PbY2O5 (Pbam, No. 55) / r²SCAN / distance to the next valence band 0.00 eV
KNa2TlCl6 (R3, No. 146) / r2SCAN+rVV10 / distance to the next valence band 0.00 eV
CaO2 (Cmcm) / r²SCAN / distance to the next valence band 0.00 eV
Ba2H3At (P-3m1, No. 164) / r²SCAN / distance to the next valence band 1.57 eV
TlHSeO4 (P21/m, No. 11) / r²SCAN / distance to the next valence band 0.00 eV
C19H12BrN3O2 (P-1, No. 2) / r2SCAN+rVV10 / distance to the next valence band 0.35 eV
RbLiPbBr4 (P21/m, No. 11) / r2SCAN+rVV10 / distance to the next valence band 0.00 eV
RuAsTe (P21, No. 4) / r²SCAN / distance to the next valence band 0.17 eV
Cs3PrNd2Te6 (C2/m, No. 12) / r2SCAN+rVV10 / distance to the next valence band 0.00 eV
FeRuP4 (P2/m) / r²SCAN / distance to the next valence band 0.33 eV
Tl2GeAs2S6 (P-3, No. 147) / r2SCAN+rVV10 / distance to the next valence band 0.17 eV
SrCa8Sb6 (R-3, No. 148) / r2SCAN+rVV10 / distance to the next valence band 0.48 eV
RaMg2(AsO4)2 (R-3, No. 148) / r²SCAN / distance to the next valence band 0.00 eV
r-BS / r2SCAN+rVV10 / distance to the next valence band 1.72 eV
LiDyRhSb (F-43m) / r²SCAN / distance to the next valence band 0.23 eV
RaTiF6 (R-3m, No. 166) / r²SCAN / distance to the next valence band 0.27 eV
Ga3O3N (P-6, No. 174) / r²SCAN / distance to the next valence band 0.31 eV
C8H12N2S4 (P21/c) / r2SCAN+rVV10 / distance to the next valence band 0.00 eV
KInGa2Cl8 (P-3m1, No. 164) / r2SCAN+rVV10 / distance to the next valence band 1.13 eV
Sr2ZrGeS5 (Cmc21, No. 36) / r²SCAN / distance to the next valence band 0.55 eV
Y2Se3 (C2/c, No. 15) / r2SCAN+rVV10 / distance to the next valence band 0.00 eV
K2HgTiS4 (I-4, No. 82) / r2SCAN+rVV10 / distance to the next valence band 0.31 eV